Compound	Space group	Method	Charge-current spin polarization Pj [%]
K₈PuO₆	#148	r²SCAN+rVV10	-97
Sr₂La₄Mg₂RuO₁₂	#139	DFT-r2SCAN	-100